DFT-r2SCAN predicts that Mo3U3Cs4O20 (P1) has a bulk elastic modulus of 30 GPa.
DFT-r2SCAN gives AgCoSc4 (F-43m) a bulk elastic modulus of 79 GPa.
In experiments on CdS (P63mc), the bulk modulus is 62 GPa. Stillinger-Weber (force field) predicts that CdS (P4_2/mnm) has a bulk elastic modulus of 64 GPa.
DFT-r2SCAN gives SnLi (P2/m) a bulk elastic modulus of 38 GPa.